Hf7Ti2Hg6 in P-3c1
functional: r²SCAN
remark: the magnetic order is undecided
total spin moment per formula unit: 0.00 μB